Q: What does DFT-r2SCAN give for the Fe-Pd compound FePd₆ in C2/m?
A: The single-crystal elastic constant C44 is 90.5 GPa, the single-crystal elastic constant C55 is 56.9 GPa, the single-crystal elastic constant C66 is 90.4 GPa, the single-crystal elastic constant C15 is -26.0 GPa, the single-crystal elastic constant C25 is -2.0 GPa and the single-crystal elastic constant C35 is 28.2 GPa.

Q: What does r²SCAN+U+rVV10 give for CsTlWBr₆ (cesium thallium tungsten bromide) in P3̄1c?
A: The Br 4p orbital occupancy per atom is 5.4 and the normalized first moment of the occupied Br 4p projected density of states about the VBM is -2.11 eV.

Task: estimate the DFT-r2SCAN result for Ba2Mg6Sn3 in P-62m.
Answer: R at λ = 450 nm 54 %, R at λ = 550 nm 54 %, R at λ = 633 nm 50 % and R at λ = 650 nm 49 %

Task: estimate the r²SCAN+rVV10 result for PbSn₃S₆ (lead tin sulfide) in P2₁/m.
Answer: S 3p orbital occupancy per atom 4.6 and normalized first moment of the occupied S 3p projected density of states about the VBM -2.90 eV

Q: What does r²SCAN+rVV10 give for C₂As₂F₁₂N₂Te₄ in P2₁/c (at 2 GPa)?
A: The me* is 1.52 m0.

Q: What does DFT-r2SCAN give for ordered Hf₀.₅Zr₀.₅Mo₂O₈ in C2 (-0.5% biaxial strain in the (001) plane)?
A: The median ħω of optical transitions is 7.026 eV, the strain energy is 0.548 meV atom⁻¹ and the average in-plane stress (tensile positive) is -1.064 GPa.

Task: estimate the r²SCAN+rVV10 result for C₂₂H₃₀FeO₄ in P1̄.
Answer: mean atoms-in-molecules (AIM) basin volume for Fe 10.3 Å^3, mean atoms-in-molecules (AIM) basin volume for H 6.6 Å^3, mean atoms-in-molecules (AIM) basin volume for C 8.9 Å^3 and mean atoms-in-molecules (AIM) basin volume for O 15.9 Å^3

Task: estimate the DFT-r2SCAN result for YAg₃Sc₂Se₆ (yttrium silver scandium selenide) in C2/m.
Answer: maximum phonon frequency 266 cm^-1, highest LO phonon frequency at Γ 266 cm^-1, mean vibrational frequency 116 cm^-1, Debye temperature from the first moment of the phonon density of states 223 K, max. phononic bandgap width 0 cm^-1 and zero-point energy correction 21.6 meV atom⁻¹

Q: What does DFT-HSE06 give for Ti4In3 in P6/mmm?
A: The volume is 18.9 Å^3/atom.

Task: estimate the r²SCAN+rVV10 result for the HgCdTe₂ (100) [zincblende (110)]/MoO₃ (100) interface.
Answer: W_sep 0.198 J/m2, shortest interatomic distance across the interface 3.18 angstrom and interface dipole Δ -1.45 eV

Task: estimate the r²SCAN+rVV10 with HSE06 band edges result for Fm-3m HoTe(100) on Fm-3m KCl(100) (remark: this method failed a lab check: a barrier's change between two metals on one substrate; 4f levels left out).
Answer: barrier height ΦBn 0.465 eV and barrier height ΦBp 6.13 eV

Q: What does DFT-r2SCAN give for ErCuGe (erbium copper germanide) in P6₃mc?
A: The volume-normalised absorption cross-section of a small spherical particle in water over 400–700 nm is 15 μm²/μm³ and the volume-normalised absorption cross-section of a small spherical particle in water over 700–1350 nm is 2.0 μm²/μm³.

Q: What does DFT-r2SCAN give for ZrNi4Pt in F-43m?
A: The local magnetic moment on Zr is -0.09 μB, the local magnetic moment on Ni is 0.38 μB and the local magnetic moment on Pt is 0.13 μB.

Task: estimate the r²SCAN+U result for CaCr₄(PO₄)₄ in P1.
Answer: single-crystal elastic constant C24 -1.0 GPa, single-crystal elastic constant C25 -12.2 GPa, single-crystal elastic constant C26 18.3 GPa, single-crystal elastic constant C34 10.3 GPa, single-crystal elastic constant C35 -22.8 GPa and single-crystal elastic constant C36 -0.9 GPa

Q: What does r²SCAN with HSE06 band edges give for the Sn_Sr defect in orthorhombic SrSnO₃ in Pnma (remark: further charges may be stable)?
A: The transition level (+2/0) above Ev is 2.42 eV and the transition level (+2/0) below Ec is 1.11 eV.

Q: What does DFT-HSE06 give for the Cl_O defect in fergusonite LaNbO₄ (site 8f at 0.24 0.47 0.18) (remark: further charges may be stable)?
A: The donor level (+1/0) above Ev is 3.98 eV and the donor level (+1/0) below Ec is 1.38 eV.

Q: What does DFT-r2SCAN give for CuAu₇Ga₂Sb₂ (copper gold gallium antimonide) in I4/mmm?
A: The Cu 3d orbital occupancy per atom is 9.8, the occupied Cu 3d band center relative to the Fermi level is -2.20 eV, the Au 5d orbital occupancy per atom is 9.6, the occupied Au 5d band center relative to the Fermi level is -4.95 eV, the Ga 4s orbital occupancy per atom is 1.5 and the occupied Ga 4s band center relative to the Fermi level is -6.11 eV.

Task: estimate the r²SCAN+rVV10 on a learned potential's paths result for migration of the selenium vacancy in 2H-TaSe₂ in P6₃/mmc (ion charge: -2, path: the easiest).
Answer: diffusion barrier 1.50 eV

Q: What does HSEsol give for the V-Nb-Co compound V₂NbCo₃ in P4/mmm (remark: doubtful: it relaxed to a cell whose proportions differ from the given one's by over 8%)?
A: The electronic density of states near the Fermi level (within about 0.2 eV) is 0.280 states/eV per atom, the spin polarization P close to the Fermi level is 37.23 %, the Voigt–Reuss–Hill shear modulus is 105.6 GPa, the E_VRH is 269.8 GPa, the C11 is 317.7 GPa and the C12 is 144.4 GPa.

Task: estimate the r²SCAN+rVV10 with HSE06 band edges result for the 1L ZrS₂/Td-WTe₂ interface (remark: this method failed a lab check: a barrier's change between two contacts, against spectra).
Answer: barrier height ΦBn 0.263 eV and barrier height ΦBp 1.72 eV

Task: estimate the r²SCAN, against HSE06's band edges result for the Co_Ga defect in Ga₂SiS in I4̄2d.
Answer: acceptor charge transition level referenced to the VBM 1.04 eV and depth of the deepest CTL from the closest band edge 1.04 eV

Q: What does r²SCAN+rVV10 give for CuGeSe₃ in C2/m?
A: The B0 is 34 GPa.

Task: estimate the DFT-r2SCAN result for Na3YPu2S6 in C2/m.
Answer: mean atoms-in-molecules (AIM) basin volume for Na 9.5 Å^3, mean atoms-in-molecules (AIM) basin volume for Y 14.5 Å^3, mean atoms-in-molecules (AIM) basin volume for Pu 20.4 Å^3 and mean atoms-in-molecules (AIM) basin volume for S 33.0 Å^3

Q: What does DFT-HSE06 give for the Sc-Ti-Ni compound ScTiNi₂ in P4/mmm (remark: doubtful: it includes the strain energy of another functional's geometry)?
A: The E_f is -0.42 eV atom⁻¹.

Task: estimate the DFT (LDA) result for ScSbS₂ in P1 (remark: doubtful: it includes the strain energy of another functional's geometry).
Answer: E_f -1.33 eV atom⁻¹

Q: What does DFT-r2SCAN give for Rb₆Ge₂O₇ in P2₁/c?
A: The hole effective mass at 4 degrees from the crystallographic c direction is 4.2 m0, the hole effective mass along [010] is 4.2 m0 and the mh* (4° from a*) is 16 m0.

Task: estimate the DFT-r2SCAN result for K₂GePoO₆ in R3.
Answer: K 3p orbital occupancy per atom 6.0, normalized first moment of the occupied K 3p projected density of states about the VBM -11.05 eV, Ge 4s orbital occupancy per atom 0.6, normalized first moment of the occupied Ge 4s projected density of states about the VBM -6.47 eV, Ge 4p orbital occupancy per atom 0.9 and normalized first moment of the occupied Ge 4p projected density of states about the VBM -3.52 eV

Q: What does r²SCAN+rVV10 give for Hg₂GeSe in Pmn2₁?
A: The total DOS at the Fermi energy calculated with SOC is 0.16 per eV per atom.

Task: estimate the DFT-r2SCAN result for Ga3Al2As3P2 in Cm (+2.25% shear strain between [001] and [010]).
Answer: strain energy 2.178 meV atom⁻¹ and τ 1.423 GPa

Task: estimate the DFT-r2SCAN result for Sr₂PtInO₆ (strontium platinum indium oxide) in P2₁/c.
Answer: single-crystal elastic constant C44 66.7 GPa, single-crystal elastic constant C55 57.1 GPa, single-crystal elastic constant C66 64.1 GPa, single-crystal elastic constant C15 -2.7 GPa, single-crystal elastic constant C25 -1.5 GPa and single-crystal elastic constant C35 1.9 GPa

Q: What does DFT (LDA) give for Nb₂V₂CN₃ in P3m1 (remark: doubtful: it includes the strain energy of another functional's geometry)?
A: The E_f is -1.11 eV atom⁻¹.

Task: estimate the DFT-r2SCAN result for the Sc-Ni-Rh compound Sc₂Ni₃Rh₃ in Pmmm.
Answer: orbital-resolved DOS at EF for Sc 3d (eV⁻¹ per Sc atom) 0.37, orbital-resolved DOS at EF for Ni 3d (eV⁻¹ per Ni atom) 0.69 and orbital-resolved DOS at EF for Rh 4d (eV⁻¹ per Rh atom) 0.76